DFT results

[PBEsol+DMFT] Co3PtN (Pm-3m, No. 221), biaxially strained by +1% in the (001) plane: Sommerfeld parameter γ = 92.50 mJ/(mol K²)
[r2SCAN] BaCu4F12 (Im-3m, No. 229): E above hull = 50 meV per atom, cohesion energy = 3.82 eV/atom, total density of states (TDOS) at E_F = 0.10 per eV per atom, γ_bare = 3.9 mJ/(mol K²), D_calc = 4.39 g cm⁻³
[r2SCAN] CaPdAl2 (Cmcm, No. 63): E above hull = 0.0 meV per atom, cohesion energy = 4.05 eV/atom, total density of states (TDOS) at E_F = 0.39 per eV per atom, γ_bare = 3.72 mJ/(mol K²), D_calc = 4.17 g cm⁻³
[r2SCAN] Mg2Au4GaSn (R-3m, No. 166): E above hull = 95 meV per atom, cohesion energy = 3.22 eV/atom, total density of states (TDOS) at E_F = 0.26 per eV per atom, γ_bare = 4.96 mJ/(mol K²), D_calc = 11.64 g cm⁻³, formation energy with SOC = -0.321 eV/atom
[r2SCAN] CeMnIrSi2 (I-4m2): E above hull = 0.0 meV per atom, cohesion energy = 5.64 eV/atom, total density of states (TDOS) at E_F = 0.67 per eV per atom, γ_bare = 7.90 mJ/(mol K²), D_calc = 8.64 g cm⁻³, formation energy with SOC = -0.903 eV/atom
[PBEsol+DMFT] ordered TiW0.5Mo0.5C2 (P2/m, No. 10): Sommerfeld parameter γ = 3.020 mJ/(mol K²)
[PBEsol+DMFT] D019 WCo3 (P63/mmc, No. 194), biaxially strained by -2.4% in the (0001) plane: Sommerfeld parameter γ = 17.088 mJ/(mol K²)
[a learned potential, harmonic, at constant volume, without any electrons' part, on a structure that the potential relaxed and DFT didn't] rocksalt zirconium(III) nitride (ZrN): MLIP harmonic C_V(298 K) = 38.8 J/(mol K); vs measured: heat capacity 39.6 J/(mol K) (rock salt)
[r2SCAN+rVV10] NiRhTe4 (P2/m, No. 10): E above hull = 4 meV per atom, cohesion energy = 3.82 eV/atom, total density of states (TDOS) at E_F = 0.32 per eV per atom, γ_bare = 4.56 mJ/(mol K²), D_calc = 7.95 g cm⁻³, formation energy with SOC = -0.355 eV/atom
[r2SCAN] Sr3Pt3In (C2/m, No. 12): E above hull = 53 meV per atom, cohesion energy = 4.41 eV/atom, total density of states (TDOS) at E_F = 0.36 per eV per atom, γ_bare = 5.95 mJ/(mol K²), D_calc = 8.73 g cm⁻³, formation energy with SOC = -0.819 eV/atom
[r2SCAN] AgTa3O8 (Ibam, No. 72): constant-volume heat capacity (Cv, 50 K) = 46 J/(mol K), constant-volume heat capacity (Cv, 100 K) = 103 J/(mol K), constant-volume heat capacity (Cv, 200 K) = 182 J/(mol K), constant-volume heat capacity (Cv, 298 K) = 226 J/(mol K), constant-volume heat capacity (Cv, 600 K) = 275 J/(mol K), constant-volume heat capacity (Cv, 1000 K) = 290 J/(mol K)
[r2SCAN] Mn5AuS8 (F-43m, No. 216): E above hull = 34 meV per atom, cohesion energy = 3.89 eV/atom, total density of states (TDOS) at E_F = 0.45 per eV per atom, γ_bare = 15.0 mJ/(mol K²), D_calc = 4.61 g cm⁻³, formation energy with SOC = -0.800 eV/atom
[r2SCAN] Y5MgSe6 (C2/m, No. 12): E above hull = 80 meV per atom, cohesion energy = 5.01 eV/atom, total density of states (TDOS) at E_F = 0.40 per eV per atom, γ_bare = 11.2 mJ/(mol K²), D_calc = 5.58 g cm⁻³
[r2SCAN] La2Co2Ni15 (R-3m, No. 166): E above hull = 39 meV per atom, cohesion energy = 4.70 eV/atom, total density of states (TDOS) at E_F = 0.92 per eV per atom, γ_bare = 41.0 mJ/(mol K²), D_calc = 8.71 g cm⁻³
[r2SCAN] Cr4Fe5 (I4/mmm): E above hull = 213 meV per atom, cohesion energy = 3.93 eV/atom, total density of states (TDOS) at E_F = 0.63 per eV per atom, γ_bare = 13.32 mJ/(mol K²), D_calc = 7.85 g cm⁻³
[r2SCAN] CoPdSi (P4/nmm, No. 129): E above hull = 54 meV per atom, cohesion energy = 4.95 eV/atom, total density of states (TDOS) at E_F = 0.62 per eV per atom, γ_bare = 4.38 mJ/(mol K²), D_calc = 8.55 g cm⁻³